- S₆SnTe₂ (R-3, #148): r2SCAN+rVV10 unit cell volume (hexagonal axes, 27 atoms) 713.6 Å³
- Ta (Fm-3m): DFT (PBE) unit cell volume 75.31 Å³, number of atoms in the cell 4
- CdP2 (P63/mmc): r2SCAN meta-GGA unit cell volume 133.1 Å³, number of atoms in the cell 6
- K4BeAsP (R3m): HSE06 hybrid DFT unit cell volume (hexagonal axes) 703.0 Å³, number of atoms in the cell 21